First-principles data

| Crystal | Symmetry | Theory | Remark | E_f [eV/atom] |
|---|---|---|---|---|
| P2 S7 Sn1 | Aea2, no. 41 | r2SCAN+rVV10 | - | -0.31 |
| KMnBr5 | P-1 | r2SCAN+U+rVV10 | - | -1.06 |
| As2 Cu1 O6 | C2/m, no. 12 | r2SCAN | - | -1.16 |
| Hf3 In1 Ti2 | Cmmm, no. 65 | r2SCAN | - | -0.10 |
| Ge2 Ir1 Ni3 Si2 | Amm2, no. 38 | HSE06 | doubtful: it includes the strain energy of another functional's geometry | -0.39 |
| SmAgO2 | R-3m | r2SCAN | - | -2.38 |
| P1 S2 Se2 Tl1 | C2, no. 5 | vdW-DF-C09 | doubtful: it includes the strain energy of another functional's geometry | -0.22 |
| Pd2Al | Pnma | HSE06 | - | -0.97 |